When NbN in Fm3̄m is calculated with DFT (LDA), the unit cell volume is 82.54 Å³ and the number of atoms in the cell is 8. We ran DFT-HSE06 on Al₅Ag₆Si₆BO₂₄ in P1 and found that its unit cell volume (42 atoms) is 538.0 Å³. We ran r²SCAN+U on NiFe2SiO6 in P21/c and found that its unit cell volume is 418.4 Å³, its number of atoms in the cell is 40 and its volume per atom is 10.46 Å³. We ran SevenNet-l3i5+D3(BJ) (machine-learned potential) on 1T-Gd₂CCl₂ and found that its unit cell volume is 110.7 Å³, its number of formula units Z is 1 and its volume per atom is 22.14 Å³. We ran DFT-r2SCAN on Co₈V₅ in R3̄m (remark: doubtful) and found that its unit cell volume (hexagonal axes) is 464.4 Å³ and its number of formula units Z is 3. When Cu₂VTi in Pmm2 is calculated with RPBE, the unit cell volume (Z = 1) is 56.13 Å³ and the volume per atom is 14.03 Å³. We ran r²SCAN+U on ZnV2O4 in I41/a and found that its unit cell volume is 297.6 Å³ and its number of formula units Z is 4. We ran DFT-PBEsol on ordered Ga₀.₅Al₀.₅P in Cm and found that its unit cell volume (16 atoms) is 324.5 Å³ and its volume per atom is 20.28 Å³. When Ru₂LaSi₂N in I4/mmm is calculated with SevenNet-l3i5 (machine-learned potential), the unit cell volume (Z = 2) is 199.3 Å³. We ran SevenNet-l3i5 (machine-learned potential) on Hg₂TeSe in P4̄m2 and found that its unit cell volume is 135.7 Å³, its number of formula units Z is 1 and its volume per atom is 33.93 Å³. We ran DFT-r2SCAN on PbSrBaF₆ in Imm2 and found that its unit cell volume is 318.8 Å³ and its number of atoms in the cell is 18. We ran DFT-r2SCAN on Bi₂InTlLi₄ in P4/mmm and found that its unit cell volume (8 atoms) is 179.9 Å³.